First-principles data

formula & symmetry & case & functional & remark & result \\
\hline
PtH2I6 & C2/c & - & r2SCAN+rVV10 & - & energy above hull 27 meV/atom; cohesive energy 2.23 eV/atom; density 5.28 g/cm³; formation energy with spin-orbit coupling -0.051 eV/atom \\
Fe2GdGe2 & I4/mmm & - & DFT-r2SCAN & - & states at the Fermi level per eV per atom of its element (Gd 5d) 0.34; states at the Fermi level per eV per atom of its element (Gd 4f) 0.021; states at the Fermi level per eV per atom of its element (Fe 3d) 0.47; states at the Fermi level per eV per atom of its element (Ge 4s) 0.015; states at the Fermi level per eV per atom of its element (Ge 4p) 0.14 \\
Cs2PbCl6(111) (Fm-3m) with a C(0001) (P6_3/mmc) overlayer & - & - & r2SCAN+rVV10 with HSE06 band edges & this method failed a lab check: a barrier's change between two metals on one substrate & electron barrier 0.142 eV; hole barrier 2.28 eV \\
Mn3SiC & Cmcm & - & DFT-r2SCAN & - & mean Bader charge (Mn) 0.66 e; mean Bader charge (Si) -0.57 e; mean Bader charge (C) -1.40 e \\
CuInO5P & Pnma & at T = 300 K & DFT-r2SCAN & - & isochoric heat capacity 2.44 MJ/(m³ K) \\
SrPdP & P63/mmc & - & DFT-r2SCAN & - & resistivity at 300 K (a) 18 μΩ cm; resistivity at 300 K (c) 710 μΩ cm \\
(NH4)2MnCl4·2H2O & I-42m & - & r2SCAN+U+rVV10 & - & energy of formation -0.94 eV/atom \\
NiO2 (nickel(IV) oxide) & P6_3mc & 2D sheet, 4-layer & optPBE-vdW & - & hole mass (harmonic mean over directions) 3.017 m_e \\
C38H20N4O2 & P-1 & - & r2SCAN+rVV10 & - & energy above hull 250 meV/atom; cohesive energy 5.66 eV/atom; density 1.51 g/cm³ \\
ZnGa2O4(100) (Fd-3m)/Cu2ZnSiTe4(001) (I-42m) heterointerface & - & - & r2SCAN+rVV10 with HSE06 band edges & - & valence offset (film less substrate) -3.22 eV; conduction offset (film less substrate) 0.318 eV \\
PdTbSb & P6_3/mmc & - & DFT-r2SCAN & - & wavelength (dip in reflectance) 410 nm; reflectance (dip in reflectance) 38 % \\
C23H14N2 & P21 & - & r2SCAN+rVV10 & - & hole mass (along b) 1.7 m_e \\